DFT results

* Hg2CdZn2Se2Te3 (P1, #1), P1 order with 59% unlike pairs: PBEsol average volume per atom 29.2 Å^3/atom
* SrGeTeO6 (P312, #149), Ge-on-Te antisite, in the growth that favours it most: r²SCAN with HSE06 band edges (remark: further charges may be stable) formation energy with the Fermi level at midgap 2.67 eV
* magnesium metasilicate (MgSiO3) (C2/m, #12), +2.4% biaxial strain in the (001) plane: PBEsol lowest zone-center optical phonon frequency (negative if imaginary) 143.5 cm^-1, average κ_L at 300 K 17.59 W/m-K, mean κ_lat of the monoisotopic crystal at T = 300 K 17.83 W/m-K; vs observed: unstrained MgSiO3 (enstatite, Pbca): thermal conductivity 4.47 W/(m K) (293 K)
* RuOF2 (Immm): r²SCAN+rVV10 4d orbital population per Ru atom (occupied states) 5.8, VBM-referenced center of mass of the occupied Ru 4d partial DOS -3.37 eV, 2p orbital population per O atom (occupied states) 4.7, VBM-referenced center of mass of the occupied O 2p partial DOS -4.56 eV, 2p orbital population per F atom (occupied states) 5.5, VBM-referenced center of mass of the occupied F 2p partial DOS -5.53 eV